Simulation summary

Formula & Symmetry & Theory & Result \\
\hline
orthorhombic Ge$_3$Si$_7$ & Imm2 & DFT-r2SCAN & cell volume 417.2 Å³; number of atoms in the cell 20; volume per atom 20.86 Å³ \\
rhombohedral K$_6$NbAsSe$_8$ & R3 & PET-MAD-S 1.6 (machine-learned potential) & cell volume (hexagonal axes) 1543 Å³; number of atoms in the cell 48 \\
rhombohedral gallium aluminum nitride Ga$_5$AlN$_6$ & R3 & DFT-PBE & cell volume (hexagonal axes) 416.7 Å³; number of atoms in the cell 36 \\
NiPd5P & P4/mmm & DFT-r2SCAN & cell volume 102.0 Å³; number of formula units Z 1 \\